Simulation summary

Compound & Symmetry & Theory & Result \\
\hline
Li2BaCaBi2 & C2/m & LC-ωPBE & volume of the conventional unit cell 343.3 Å³; number of atoms in the cell 12 \\
WSeBr2I2 & P1 & rev-vdW-DF2 & cell volume 395.6 Å³; number of atoms in the cell 12 \\
KUO2(CO3) & P63/mmc & r²SCAN+U & unit cell volume 231.4 Å³; number of formula units Z 2 \\
FePS3 & C2/m & PBE+U & cell volume V 469.4 Å³; number of formula units Z 4 \\
YPtAs & P63/mmc & r2SCAN meta-GGA & volume of the conventional unit cell (12 atoms) 242.3 Å³ \\
Fe4Al & R-3m & r2SCAN meta-GGA & cell volume (hexagonal axes, Z = 3) 179.7 Å³ \\
hexagonal LuMnO3 & P63cm & BLYP & unit cell volume 374.4 Å³; number of atoms in the cell 30 \\
Fe2C & Pnnm & r2SCAN meta-GGA & cell volume (Z = 2) 56.76 Å³ \\
BaHf5Sn3 & Pbcm & r2SCAN meta-GGA & volume of the conventional unit cell 2007 Å³; number of atoms in the cell 72; volume per atom 27.87 Å³ \\
KNaPo2 & P63/mmc & r²SCAN+rVV10 & unit cell volume 316.2 Å³; number of formula units Z 2; volume per atom 39.53 Å³ \\
beta-Sn & I41/amd & PBE+D3(BJ) & volume of the conventional unit cell (4 atoms) 111.0 Å³ \\
Sr2(CN2)F2 & P-3m1 & r²SCAN+rVV10 & cell volume V 116.1 Å³; number of formula units Z 1 \\
SrLaMoTcO6 & P21 & r²SCAN+U & cell volume (Z = 2) 258.2 Å³ \\
CdMoN2 & P63/mmc & DFT (PBEsol) & cell volume V (8 atoms) 89.13 Å³; volume per atom 11.14 Å³ \\
ScAl2Rh & P4/mmm & PET-OMAD-S (machine-learned potential) & conventional cell volume (Z = 1) 62.83 Å³; volume per atom 15.71 Å³ \\
Mg8PdPt2 & Immm & r2SCAN meta-GGA & unit cell volume (Z = 2) 400.6 Å³ \\
Sc2HfN3 & C2/m & r²SCAN+rVV10 & volume of the unit cell (24 atoms) 272.4 Å³; volume per atom 11.35 Å³ \\
HfZr2SnTe8 & Cm & r²SCAN+D3(BJ) & cell volume 751.6 Å³; number of formula units Z 2 \\
Au2BrCl & I41md & r²SCAN+D3(BJ)-ATM & cell volume 424.5 Å³; number of formula units Z 4; volume per atom 26.53 Å³ \\
Mo4Fe & I4/m & SevenNet-l3i5 (machine-learned potential) & cell volume (10 atoms) 150.1 Å³ \\
In3AlGa2N5As & Cm & PET-OMat-S (machine-learned potential) & volume of the unit cell 367.8 Å³; number of atoms in the cell 24 \\
Zn3SiS & P3m1 & revPBE & volume of the unit cell (5 atoms) 101.0 Å³ \\
Nb3Co3Ge2Si & P-62m & DFT (PBEsol) & conventional cell volume 122.0 Å³; number of formula units Z 1 \\
TlCdInCl6 & P312 & HSE06 hybrid DFT & volume of the conventional unit cell (9 atoms) 282.6 Å³ \\
Rb2MnF5Br & I4mm & DFT (PBEsol) & volume of the unit cell 351.1 Å³; number of formula units Z 2; volume per atom 19.51 Å³ \\
K2Mg2PAs & P4mm & r2SCAN meta-GGA & volume of the conventional unit cell 154.7 Å³; number of atoms in the cell 6 \\
LiCo3Ge2O8 & C2/c & r²SCAN+U & unit cell volume (56 atoms) 557.8 Å³ \\
langasite-type Ca3Ga3TaSi2O14 & - & PBE0 & volume of the conventional unit cell (23 atoms) 285.0 Å³; volume per atom 12.39 Å³ \\
CoB & Cmcm & r2SCAN meta-GGA & volume of the unit cell 60.96 Å³; number of atoms in the cell 8 \\
Pd2AlGe2 & P-3m1 & r2SCAN meta-GGA & volume of the unit cell (Z = 1) 84.25 Å³ \\
Sc5As4Se & I4/m & r2SCAN meta-GGA & cell volume 411.0 Å³; number of formula units Z 2 \\
SiGe & P63/mmc & GFN1-xTB (tight binding) & unit-cell volume 74.35 Å³; number of formula units Z 2 \\